DFT results

## ZrNbCN in R3m
PBE results
unit cell volume (hexagonal axes): 141.3 Å³
number of atoms in the cell: 12
volume per atom: 11.77 Å³

## L21 MnFe2Si
r2SCAN results
remark: not the ground state; doubtful
unit cell volume (Z = 4): 175.7 Å³
volume per atom: 10.98 Å³

## CaPd2Al3 in P6/mmm
r2SCAN+rVV10 results
unit cell volume (Z = 1): 106.4 Å³

## Au2WSe in R-3m
HISS results
unit cell volume (hexagonal axes, 12 atoms): 238.0 Å³

## C4H10Br2CuN10 in P-1
HSE06+D3(BJ) results
unit cell volume: 291.0 Å³
number of atoms in the cell: 27

## CaRhSn2 in Cmcm
r2SCAN results
unit cell volume (16 atoms): 355.4 Å³

## Nb4W2CoNi in R-3m
MACE-MPA-0 (machine-learned potential) results
unit cell volume (hexagonal axes, Z = 3): 381.2 Å³

## Al4P3As in Amm2
PET-OMat-S (machine-learned potential) results
unit cell volume: 344.1 Å³
number of formula units Z: 2
volume per atom: 21.51 Å³

## La2Zn12Al5 in R-3m
r2SCAN results
unit cell volume (hexagonal axes, 57 atoms): 958.7 Å³

## FePdPt2 in P4/mmm
N12 results
unit cell volume (Z = 1): 57.18 Å³

## Sc2InAl2N5 in C2/c
PBEsol results
unit cell volume: 415.1 Å³
number of formula units Z: 4

## Y2HfP3 in I4/mmm
rMS-RPBEl results
unit cell volume: 252.3 Å³
number of atoms in the cell: 12

## MoVC2 in R-3m
PET-MAD-S 1.6 (machine-learned potential) results
unit cell volume (hexagonal axes, Z = 3): 115.9 Å³
volume per atom: 9.660 Å³

## Pb3Ti2ZrO9 in P4/mmm
PBEsol results
unit cell volume: 192.4 Å³
number of formula units Z: 1

## TaCr2S6 in P-31m
rev-vdW-DF2 results
unit cell volume (9 atoms): 164.2 Å³
volume per atom: 18.24 Å³

## FrRbK2OBr2 in I4mm
rMS-RPBEl results
unit cell volume: 562.7 Å³
number of atoms in the cell: 14

## TaTiMo2 in Fm-3m
PET-MAD-S 1.6 (machine-learned potential) results
unit cell volume (16 atoms): 263.1 Å³

## Co3NiSi4 in R3
PBE results
unit cell volume (hexagonal axes): 263.4 Å³
number of formula units Z: 3

## Nd3S2Br5 in Pnma
r2SCAN+rVV10 results
unit cell volume (Z = 4): 1108 Å³

## Ta3B4 in Immm
HSE06 results
unit cell volume (14 atoms): 143.7 Å³
volume per atom: 10.26 Å³

## Pm2(CN2)S2 in C2/m
r2SCAN results
unit cell volume: 262.9 Å³
number of atoms in the cell: 14

## Au3In3N2P2 in P4mm
PBEsol results
unit cell volume: 187.1 Å³
number of formula units Z: 1
volume per atom: 18.71 Å³

## Ra5Cl2F8 in R3m
r2SCAN results
unit cell volume (hexagonal axes): 1004 Å³
number of formula units Z: 3
volume per atom: 22.31 Å³

## K3BiO4 in P2/c
r2SCAN results
unit cell volume (Z = 2): 276.2 Å³